First-principles data

Crystal; Space group; Case; Theory; Remark; Result
RbFeNbTe3; P21/m; -; r2SCAN+rVV10; -; V/N 29.0 Å³/atom
CsRb2MnO4; I-42m; -; r2SCAN+U; -; total magnetic moment per atom 0.00 μ_B/atom
monoclinic GaHTe; #8; -; HSE06; -; calculated band-gap energy 2.00 eV
SrIr4In2Ge4; I-42m; -; r2SCAN shifted to the HSE06 gap; -; "calculated E_onset − E_g 0.48 eV; threshold energy for direct absorption of 10 per micrometer 1.18 eV; absorption coefficient at 589 nm from direct transitions 24 per μm; ideal PCE at 0.5 μm absorber thickness (direct transitions only) 9.2 %"
monoclinic Ag2CdSiSe3S; #8; Co_Cd, in the growth that favours it most; r2SCAN+rVV10 with HSE06 band edges; further charges may be stable; "formation energy at the VBM for charge state 0 0.53 eV; formation energy at the VBM for charge state -1 1.66 eV"
rhombohedral RbEuO2; #166; -; PBEsol+U; -; highest longitudinal-optic (LO) polar mode frequency 481 1/cm
tetragonal HfVO4; #109; -; r2SCAN; -; "lattice constant a 6.623 Å; c-axis length 6.081 Å; ρ 7.307 g/cm^3; mean nearest-neighbour (NN) spacing 1.938 Å; average distance from V to its 6 nearest neighbors 1.949 Å"
monoclinic KTaS4; #15; -; r2SCAN+rVV10; -; "convex hull distance ΔE_hull 49 meV per atom; energy of cohesion 4.66 eV per atom; ρ 3.75 g/cm^3; E_form (SOC) -1.059 eV per atom"
triclinic B4C(001) surface; #1; B3C-terminated, with 2 B, 2 B, C, C and 2 B beneath and, on the other side, terminated by 2 B, with 2 B, C, C, 2 B, 2 B, B3C, 2 B, 2 B, C, C and B beneath; r2SCAN; -; "γ_avg 3.13 J m-2; mean surface stress (f_xx + f_yy)/2 (tension positive) -0.1 N/m"
monoclinic Sn3Pb3S2Se4; #5; -0.5% biaxial strain in the (010) plane; PBEsol; -; lowest optical-branch frequency at the BZ center (negative for an imaginary mode) 34.21 1/cm
tetragonal TaW3; #123; V_W[0], site 2e at 0 0.5 0.5, W-rich; r2SCAN; -; "formation energy of the unrelaxed defect 4.17 eV; ΔM_tot 0.0 μB"
cubic V6IrGa; #200; -; r2SCAN; metallic, and in good metals electrons carry most of the heat; "electronic thermal conductivity LσT at 300 K (Wiedemann–Franz) 9.3 W/(m·K); B/G ratio 2.16; speed of longitudinal sound waves 6.35 km/s; v_t 3.40 km/s; mean sound velocity v_m 3.79 km/s; θ_D 475 K; glass limit of κ_lat 1.3 W/(m·K)"
monoclinic MgCuGaSe3; #8; -; rMS-RPBEl; -; calculated band-gap energy 0.46 eV
tetragonal Hf4NiZn; #124; -; r2SCAN; -; "R(450 nm) 46 %; R(550 nm) 57 %; R(633 nm) 60 %; R(650 nm) 61 %"
monoclinic Na3Ag2AuC6; #12; -; PBEsol; -; electron band mass 0.31 m_0
orthorhombic CClF3; #36; at 4 GPa; rVV10; -; lowest optical-branch frequency at the BZ center (negative for an imaginary mode) 57.28 1/cm
monoclinic PaTe2Cl2; #12; -; r2SCAN+rVV10; -; formation enthalpy -1.47 eV per atom
cubic Ti3AgN; #221; -; r2SCAN; -; "bare Drude plasma energy 2.48 eV; lowest plasmon frequency 13.50 eV; solar absorptance of an opaque sample 46 %; fraction of daylight transmitted by a 10-nm-thick film 20 %; mean ε2 over 800–2500 nm (interband only, no Drude term) 28"
tetragonal MnTiO4; #119; -; r2SCAN+U; -; "valence-band effective DOS at 300 K 1.1e+20 per cm³; ΔE to next VB (same spin) 0.30 eV; absolute energy difference between the majority- and minority-spin VBMs 0.12 eV"
cubic TaFeRhAl; #216; -; r2SCAN + SOC; -; "magnetic anisotropy energy density -0.96 MJ/m³; magnetocrystalline anisotropy (MCA) -0.34 meV per magnetic atom"
tetragonal BiOI(001) deposited on zircon-type HfSiO4(110); -; -; r2SCAN+rVV10; -; "work of separation per unit area 0.20 J m-2; shortest interatomic distance across the interface 3.25 Å; interface dipole Δ 0.01 eV"
tetragonal BeGeAs2(110) surface; #122; 15.3 Å film; HSE06; -; E_vac − E_CBM 4.55 eV
orthorhombic La2Ir2Ni; #71; -; PBEsol; -; "speed of sound (longitudinal, polycrystalline) 3.688 km/s; transverse elastic wave velocity in the polycrystal 1.503 km/s; θ_D from the mean sound velocity 185.6 K"
rhombohedral SrLa2Si2S2; #166; spin-orbit: if heavy; phonons alone in r2SCAN, at 300 K; -; "intrinsic (phonon-limited) resistivity ρ_e-ph at T = 300 K (r²SCAN plus SOC correction, if any) 34.31 uOhm cm; electron MFP at 300 K (r²SCAN, incl. SOC correction if any) 8.8 nm"